DFT results

orthorhombic Mg2GaSbN4 (space group No. 31), Mg-site Li; r2SCAN with HSE06 band edges (remark: further charges may be stable); transition level above valence band (0/-1) 0.99 eV; transition level below conduction band (0/-1) 1.65 eV
27R-silicon carbide, C-site P, site 3a: 0 0 0.25; r2SCAN with HSE06 band edges; transition level above valence band (+1/0) 2.86 eV; transition level below conduction band (+1/0) 0.06 eV; vs observed: SiC (4H, P63mc): defect level below the conduction band 60 meV (for P, donor, hexagonal site); SiC (6H, P63mc): defect level below the conduction band 91.5 meV, or 0.0915 eV (for P, donor, one of three levels)
orthorhombic LuBiO3 (space group No. 62), Lu-site Zr; r2SCAN with HSE06 band edges; transition level above valence band (+1/-1) 2.79 eV; transition level below conduction band (+1/-1) 1.17 eV
orthorhombic PbUO2(SeO3)2 (space group No. 26), U-site vanadium; hybrid DFT (HSE06); transition level above valence band (+1/-1) 0.77 eV; transition level below conduction band (+1/-1) 2.78 eV
pyrope garnet Mg3Al2Si3O12, antisite Mg on the Al sublattice; hybrid DFT (HSE06) (remark: further charges may be stable); transition level above valence band (0/-1) 0.80 eV; transition level below conduction band (0/-1) 6.26 eV
amorphous ZrO2, interstitial Ag, mean over sites; hybrid DFT (HSE06) (remark: this method failed its lab check; a learned potential made the glass); transition level above valence band (+2/+1) 0.97 eV; transition level below conduction band (+2/+1) 4.24 eV; transition level above valence band (+1/0) 4.31 eV; transition level below conduction band (+1/0) 0.90 eV
alpha-silver antimony sulfide (space group No. 15), vacancy on the Sb sublattice; r2SCAN with HSE06 band edges (remark: further charges may be stable); transition level above valence band (+1/-1) 0.69 eV; transition level below conduction band (+1/-1) 1.43 eV; transition level above valence band (-1/-3) 1.23 eV; transition level below conduction band (-1/-3) 0.89 eV
cubic yttrium oxide (space group No. 206), Al–N defect pair (Al_Y–N_O); DFT (r2SCAN); transition level above valence band (+4/+3) 0.36 eV; transition level above valence band (+3/+2) 0.91 eV; transition level above valence band (+2/0) 1.41 eV; transition level above valence band (0/-1) 2.05 eV
amorphous InGaZnO4, interstitial Cl, mean over sites; DFT (r2SCAN) (remark: the same calculation in HSE06 failed its lab check; a learned potential made the glass); transition level above valence band (+1/0) 0.87 eV; transition level above valence band (0/-1) 0.39 eV; transition level above valence band (+1/-1) 0.63 eV
Ga3AlO6 (space group R-3), Al vacancy; r2SCAN with HSE06 band edges; transition level above valence band (-2/-3) 2.57 eV; transition level below conduction band (-2/-3) 2.70 eV
CuAu-I ordered InGaAs2 (space group No. 115), arsenic–gallium divacancy (V_As–V_Ga), compositionally ordered alloy; hybrid DFT (HSE06) (remark: at or just beyond a band edge in HSE06); transition level above valence band (+1/0) -0.01 eV; transition level below conduction band (+1/0) 0.63 eV
InAlP2 (space group P-4m2), interstitial P; r2SCAN with HSE06 band edges; transition level above valence band (+1/0) 1.04 eV; transition level below conduction band (+1/0) 1.23 eV; transition level above valence band (0/-1) 1.36 eV; transition level below conduction band (0/-1) 0.91 eV